Computed values

[r2SCAN meta-GGA] YLa2Na3Ge3 in Amm2: bulk modulus K = 49 GPa
[MACE-MPA-0 (machine-learned potential)] TiHfCN in P3m1: bulk modulus K = 231 GPa
[MACE-MPA-0 (machine-learned potential)] GaRu2Ta3 in P4/mmm: bulk modulus K = 201 GPa
[PET-OMat-S (machine-learned potential)] TiSiO4 in I-4m2: bulk modulus K = 203 GPa
[r2SCAN meta-GGA] FeNiRh3Sn in I4/mmm: bulk modulus K = 206 GPa
[DFT (PBEsol)] ZnMgO2 in P-6m2, -2% axial strain in the [1-100] direction: bulk modulus K = 145 GPa
[rigid-ion Morse (force field)] BaSr2Ti3O9 in P-3m1: bulk modulus K = 166 GPa
[DFT (PBEsol)] rocksalt PbSe in Fm-3m, pressurized to 2 GPa: bulk modulus K = 62 GPa; vs expt.: PbSe (Fm-3m) at ambient pressure: bulk modulus 50 GPa